| Crystal | Symmetry | Case | Theory | Electric field gradient Vzz at the Mn site [10²¹ V/m²] | Asymmetry parameter of the electric field gradient at the manganese site | ⁵⁵Mn nuclear quadrupole coupling constant [MHz] | Frequency of the highest ⁵⁵Mn nuclear quadrupole resonance line [MHz] |
|---|---|---|---|---|---|---|---|
| MnAl7Nb8O31F | Pm | element: Mn | r²SCAN | 3.50 | 0.73 | 27.93 | 7.73 |